Simulation summary

SrRh4As3 [P4/mmm] was studied in r2SCAN, where its Fermi-level DOS projected onto Sr 4d orbitals (per eV per Sr atom) equals 0.22, its Fermi-level DOS projected onto Rh 4d orbitals (per eV per Rh atom) equals 0.37, its Fermi-level DOS projected onto As 4s orbitals (per eV per As atom) equals 0.046 and its Fermi-level DOS projected onto As 4p orbitals (per eV per As atom) equals 0.26. Within HSE06, Ba3In2O5Cl2 [I4/mmm] is found to have a calculated E_g of 3.00 eV. Ba3V2Se8 [R-3m] was studied in HSE06 + spin-orbit coupling, where its electrical conductivity per relaxation time σ/τ of the undoped material at 900 K equals 0.0015 ×10¹⁸ per Ω m s. TbCrO4 [I41/amd] was studied in r2SCAN, where its Cr site magnetic moment without 4f moments equals 0.77 μ_B. Within r2SCAN, Y2Pd6B [R-3m] is found to have a G of 40.7 GPa, a modulus of elasticity in tension of 112 GPa, a Poisson coefficient of 0.37, a density ρ of 9.43 g/cm³, a K of 146 GPa and a universal anisotropy index (5G_V/G_R + K_V/K_R − 6) of 0.62. Tl3Ni2PaO6 [C2/m] was studied in HSE06, where its calculated E_g equals 1.29 eV. Within LDA, Zn6TeS5 [P31m] is found to have an atomic volume of 20.3 Å^3/atom. Within r2SCAN, Ta7Fe3B8 [P6/mmm] is found to have a C11 of 505 GPa, a C12 of 136 GPa, a C13 of 188 GPa, a C33 of 498 GPa and a C44 of 256 GPa. NaPbGaF6 [P312] was studied in r2SCAN, where its m*_DOS (electrons) equals 0.68 m_e, its effective density of states in the conduction band at room temperature equals 1.4e+19 cm⁻³, its E_CB2 − E_CB1 equals 1.64 eV, its m_h equals 1.2 m_e, its hole DOS effective mass equals 1.9 m_e and its effective DOS N_v (T = 300 K) equals 6.6e+19 cm⁻³. SiO2(100) [I-42d] on top of cubic CdSe(110) was studied in r2SCAN+rVV10, where its closest atomic contact across the interface equals 1.83 Å. Within PBEsol, Ge3O4 [Pbam] is found to have a calculated E_g of 1.58 eV. Within r2SCAN with HSE06 band edges, Zn vacancy in ZnInPS [R3m] (in the growth that favours it most) (remark: further charges may be stable) is found to have a defect formation energy at the valence band maximum (q = +2) of 2.71 eV, a defect formation energy at the valence band maximum (q = -1) of 2.15 eV and a defect formation energy at the valence band maximum (q = -2) of 2.88 eV. Interstitial vanadium in scheelite-type yttrium orthovanadate was studied in r2SCAN with HSE06 band edges, where its zero-phonon transition energy for electron capture by the q = +3 defect equals 2.22 eV, its relaxation energy for electron capture in charge state +3 equals 0.57 eV, its average phonon energy ⟨ħω⟩ for electron trapping at a defect of charge +3 equals 69 meV, its lower bound on the HR factor for electron capture at charge +3 equals 8.2, its classical electron capture barrier ΔE_b (initial charge +3) equals 1.19 eV and its emission peak energy for radiative electron capture in charge state +3 equals 1.65 eV. CoAl5Te3O18 [C2/m] (temperature: 300) was studied in r2SCAN, where its isotopically pure average lattice thermal conductivity at room temperature (r2SCAN, BTE) equals 30.66 W/(m·K), its 4ph scattering rate Γ_4ph normalised by the total rate for heat-carrying modes at room temperature (BTE with r2SCAN force constants) equals 1.8 % and its phonon mean free path at which the normalized cumulative κ_L reaches 0.5 (BTE with r2SCAN, T = 300 K) equals 113.2 nm. Within r2SCAN, SrW2O6 [C2/m] is found to have an energy of the self-trapped electron level below the conduction band edge of 1.12 eV, an electron self-trapping energy of 0.50 eV and an energy gain from electron self-localization on a metal or metalloid atom of 0.50 eV. Within r2SCAN, Cu2ZnSiTe2S2 [C2] is found to have a position of the strongest Raman peak of 247 cm^-1, an area % of the strongest Raman peak of 31, a scattering efficiency of the strongest Raman-active phonon of 5100 ×10⁻⁹ per cm per sr, a spectrally integrated Raman efficiency (all bands) of 17000 ×10⁻⁹ per cm per sr and an average electronic dielectric constant of 8.79. Within r2SCAN, a (110)-oriented InTh4Te3 surface [Im-3m] (remark: on the ThTe side of (110), next to Th) is found to have an activation barrier E_a for dissociative adsorption of CH4(g) calculated with the r2SCAN functional of 0.55 eV, an activation barrier E_a for CH4(ads) dissociation calculated with the r2SCAN functional of 0.74 eV, an E_TS for CH4 dissociation in r2SCAN of 0.55 eV and a dissociative chemisorption energy of CH4 with fragments on neighbouring sites at the r²SCAN level of -0.37 eV. Mg2PtSi [P63/mmc] was studied in r2SCAN, where its electron-phonon coupling strength equals 0.29, its proportion of the total e-ph coupling strength λ carried by the three lowest-lying branches equals 25 %, its critical temperature for superconductivity equals 0.00 K, its superconducting critical temperature T_c (anisotropic calculation) equals 0.00 K, its electronic heat capacity coefficient renormalised by electron-phonon coupling equals 2.4 mJ/(K² mol of formula units) and its DOS at E_F summed over both spin channels equals 0.20 per eV per atom. Within HSE06, ordered CdSe0.25Te0.75 [Cmmm] (lattice fixed to that of Ca4SeTe3) is found to have a calculated E_g of 0.00 eV. Ba3Zn2Ga9 [Immm] was studied in r2SCAN, where its worst-axis resistivity scaling figure of merit ρ_0 × λ equals 30.0 ×10⁻¹⁶ Ω m². Within optPBE-vdW, Ba2Ga3Si [P6/mmm] (-2% biaxial strain parallel to (11-20)) is found to have an atomic volume of 27.5 Å^3/atom. Th2Au3Zn [Imm2] was studied in r2SCAN, where its ratio of absorption cross-section to particle volume for a small sphere suspended in water at wavelengths of 400 to 700 nm equals 22 μm²/μm³ and its ratio of absorption cross-section to particle volume for a small sphere suspended in water at wavelengths of 700 to 1350 nm equals 4.7 μm²/μm³. NbCoPtSi2 [I-4m2] was studied in r2SCAN+rVV10 (remark: doubtful: it includes the strain energy of another functional's geometry), where its formation energy equals -0.50 eV/atom. ordered KI0.25Cl0.25Br0.5 [I-4] (+2.25% biaxial strain parallel to (001)) was studied in G0W0+BSE, where its E_b (lowest direct exciton) equals 1.286 eV, its first bright exciton energy E_X equals 5.539 eV and its index of refraction n at a wavelength of 589 nm accounting for electron-hole attraction equals 1.533.